DFT results

[GGA-PBEsol] Cs₃RbAu₂P₂ (Pm, no. 6): unit-cell volume = 260.9 Å³, number of formula units Z = 1
[r²SCAN+rVV10] Sb₄O₄BrF₃ (Pm, no. 6): unit-cell volume (Z = 1) = 221.6 Å³
[PW91] GaSi₂ (P3̄m1, no. 164): unit-cell volume = 49.55 Å³, number of atoms in the cell = 3, volume per atom = 16.52 Å³
[r2SCAN meta-GGA] SrZnO2 (Pnma): unit-cell volume (16 atoms) = 219.8 Å³, volume per atom = 13.74 Å³
[GGA-PBEsol] L11 CoPt (R3̄m, no. 166): unit-cell volume (hexagonal axes, 6 atoms) = 78.31 Å³
[BEEF-vdW] NiPtAl₂O₈ (Pmmm, no. 47): unit-cell volume = 118.4 Å³, number of formula units Z = 1
[PET-OMAD-S (machine-learned potential)] PbZn₂N₂ (P3̄m1, no. 164): unit-cell volume (5 atoms) = 68.13 Å³, volume per atom = 13.63 Å³
[PET-MAD-S 1.6+D3(BJ) (machine-learned potential)] Ga₂AlP₃ (P3m1, no. 156): unit-cell volume (Z = 1) = 120.2 Å³
[r²SCAN+rVV10] BaAg2GeSe3S (P1): unit-cell volume (Z = 1) = 204.7 Å³
[RPBE] zinc-blende ZnSe (F4̄3m, no. 216): unit-cell volume = 195.9 Å³, number of atoms in the cell = 8
[GGA-PBEsol] Na5AgTe3 (I-4m2): unit-cell volume (18 atoms) = 533.9 Å³
[r2SCAN meta-GGA] Li₂PdO₂ (Immm, no. 71): unit-cell volume (Z = 2) = 103.0 Å³
[r²SCAN+rVV10] NbFeAs (Pnma, no. 62): unit-cell volume = 170.2 Å³, number of formula units Z = 4, volume per atom = 14.18 Å³
[GGA-PBEsol] Cs₂KRbAu₄Se₄ (Imm2, no. 44): unit-cell volume (24 atoms) = 797.0 Å³
[r2SCAN meta-GGA] Na4BaSrO4 (P-3m1): unit-cell volume (10 atoms) = 159.0 Å³
[HSE06 hybrid DFT] MgCd₂PbSSe₃ (Pm, no. 6): unit-cell volume = 232.9 Å³, number of atoms in the cell = 8
[r2SCAN meta-GGA] Si₂CGe (P4̄m2, no. 115): unit-cell volume (4 atoms) = 60.31 Å³
[r²SCAN+rVV10] Sb (Pm-3m): unit-cell volume = 28.93 Å³, number of atoms in the cell = 1
[HSE06 hybrid DFT] Mg₃Cd₂Se₅ (R3̄m, no. 166): unit-cell volume (hexagonal axes) = 644.9 Å³, number of formula units Z = 3
[r2SCAN meta-GGA] Sr₂ZnGeS₅ (P2₁/c, no. 14): unit-cell volume = 866.2 Å³, number of formula units Z = 4
[r2SCAN meta-GGA] Li₂HfSSe₂ (C2/m, no. 12): unit-cell volume (Z = 4) = 500.7 Å³, volume per atom = 20.86 Å³
[PET-OMAD-S (machine-learned potential)] AuInSe₂ (P1, no. 1): unit-cell volume = 204.9 Å³, number of atoms in the cell = 8
[PET-OMat-S (machine-learned potential)] Pt5PdCo6 (Immm): unit-cell volume (24 atoms) = 321.9 Å³
[PET-MAD-S 1.6 (machine-learned potential)] Zr₄V₄SnGe₃ (I4mm, no. 107): unit-cell volume = 424.4 Å³, number of formula units Z = 2, volume per atom = 17.68 Å³